Computed values

formula & space group & system & method & remark & result \\
\hline
Hg(OH)F & #19 & free carriers (electrons) & r²SCAN + SOC & - & highest power factor over relaxation time (300 K) 3.4 ×10¹⁰ W/(m K² s); highest power factor over relaxation time (600 K) 9.5 ×10¹⁰ W/(m K² s); highest power factor over relaxation time (900 K) 17 ×10¹⁰ W/(m K² s) \\
defect chalcopyrite HgGa$_{2}$Se$_{4}$ & - & hole transport & r²SCAN + SOC & - & highest power factor over relaxation time (with a coefficient of at least 100 microvolt per K, 300 K) 8.6 ×10¹⁰ W/(m K² s) \\
CuAlTeS & I212121 & electrons & HSE06 + SOC & - & highest power factor over relaxation time (300 K) 2.0 ×10¹⁰ W/(m K² s); highest power factor over relaxation time (600 K) 5.6 ×10¹⁰ W/(m K² s); highest power factor over relaxation time (900 K) 13 ×10¹⁰ W/(m K² s) \\
lithium bismuth palladium oxide (LiBiPd$_{2}$O$_{4}$) & #129 & hole transport & HSE06 + SOC & - & highest power factor over relaxation time (300 K) 4.0 ×10¹⁰ W/(m K² s); highest power factor over relaxation time (600 K) 11 ×10¹⁰ W/(m K² s); highest power factor over relaxation time (900 K) 19 ×10¹⁰ W/(m K² s) \\
strontium titanium vanadium oxide (SrTiV$_{2}$O$_{8}$) & #12 & hole transport & r²SCAN + SOC & - & highest power factor over relaxation time (300 K) 8.5 ×10¹⁰ W/(m K² s); highest power factor over relaxation time (600 K) 18 ×10¹⁰ W/(m K² s); highest power factor over relaxation time (900 K) 24 ×10¹⁰ W/(m K² s) \\
BeSiAsP & #9 & hole transport & HSE06 + SOC & - & highest power factor over relaxation time (with a coefficient of at least 100 microvolt per K, 300 K) 11 ×10¹⁰ W/(m K² s) \\
barium platinum arsenide (BaPt$_{4}$As$_{6}$) & #15 & hole transport & r²SCAN + SOC & The undoped crystal's own electrons and holes change the coefficient by 10 μV/K or more up to 10¹⁸ per cm³ at 600 K and up to 10¹⁹ at 900 K, and the second set's often at heavier doping and lower temperature too. Those values, of which some even have their sign reversed, hang on the gap, and on giving electrons and holes the same relaxation time. r2SCAN usually makes a gap too narrow. HSE06 gives these bands a gap of 0.64 eV & highest power factor over relaxation time (300 K) 14 ×10¹⁰ W/(m K² s); highest power factor over relaxation time (600 K) 31 ×10¹⁰ W/(m K² s); highest power factor over relaxation time (900 K) 42 ×10¹⁰ W/(m K² s) \\
RhSbSe & #198 & hole transport & r²SCAN + SOC & The undoped crystal's own electrons and holes change the coefficient by 10 μV/K or more up to 10¹⁹ per cm³ at 900 K, and the second set's often at heavier doping and lower temperature too. Those values hang on the gap, and on giving electrons and holes the same relaxation time. r2SCAN usually makes a gap too narrow. HSE06 gives these bands a gap of 1.13 eV & highest power factor over relaxation time (300 K) 25 ×10¹⁰ W/(m K² s); highest power factor over relaxation time (600 K) 59 ×10¹⁰ W/(m K² s); highest power factor over relaxation time (900 K) 80 ×10¹⁰ W/(m K² s) \\
BaSr$_{3}$Sb$_{2}$O & #107 & hole transport & HSE06 + SOC & - & highest power factor over relaxation time (300 K) 5.1 ×10¹⁰ W/(m K² s); highest power factor over relaxation time (600 K) 10 ×10¹⁰ W/(m K² s); highest power factor over relaxation time (900 K) 16 ×10¹⁰ W/(m K² s) \\
titanium ruthenium arsenide (Ti$_{2}$Ru$_{3}$As$_{2}$) & #160 & free carriers (electrons) & r²SCAN + SOC & The undoped crystal's own electrons and holes change the coefficient by 10 μV/K or more up to 10¹⁹ per cm³ at 600 K and up to 10²⁰ at 900 K, and the second set's often at heavier doping and lower temperature too. Those values, of which some even have their sign reversed, hang on the gap, and on giving electrons and holes the same relaxation time. r2SCAN usually makes a gap too narrow. HSE06 gives these bands a gap of 0.86 eV & highest power factor over relaxation time (300 K) 28 ×10¹⁰ W/(m K² s); highest power factor over relaxation time (600 K) 57 ×10¹⁰ W/(m K² s); highest power factor over relaxation time (900 K) 68 ×10¹⁰ W/(m K² s) \\
cristobalite-type BAsO$_{4}$ & #82 & free carriers (electrons) & r²SCAN + SOC & - & highest power factor over relaxation time (300 K) 3.3 ×10¹⁰ W/(m K² s); highest power factor over relaxation time (600 K) 8.8 ×10¹⁰ W/(m K² s); highest power factor over relaxation time (900 K) 15 ×10¹⁰ W/(m K² s) \\
SrSi$_{2}$O$_{5}$ & #64 & free carriers (electrons) & r²SCAN + SOC & - & highest power factor over relaxation time (300 K) 2.8 ×10¹⁰ W/(m K² s); highest power factor over relaxation time (600 K) 8.3 ×10¹⁰ W/(m K² s); highest power factor over relaxation time (900 K) 14 ×10¹⁰ W/(m K² s) \\